DFT results

Calculations on the point defect Al_Mg in MgHfN2 (I4_1/amd, no. 141) (growth conditions giving the lowest defect formation energy) with r²SCAN with HSE06 band edges yield a formation energy (E_F = E_g/2) of -0.02 eV.
With DD-r²SCANH, we obtain for Cd4Zn2Se2Te3S (P1) (+1% biaxial strain in the (100) plane) a calculated energy gap of 1.82 eV.
Calculations on ordered NbW0.5Mo0.5 (Pmmm, no. 47) with PET-OMAD-S (machine-learned potential) yield a G_Hill of 63.42 GPa, a VRH-averaged elastic modulus E of 172.8 GPa, a Poisson's ratio (Voigt–Reuss–Hill average) of 0.363, a polycrystalline longitudinal sound velocity of 4.997 km s⁻¹, a transverse wave speed c_T in a polycrystalline solid of 2.320 km s⁻¹ and a θ_D^el of 306.2 K.
Calculations on YNi3Be2 (P6/mmm) with DFT-r2SCAN yield an imaginary part of the interband dielectric function at 3 eV of 8.3 and an imaginary part of the interband dielectric function at 5 eV of 5.7.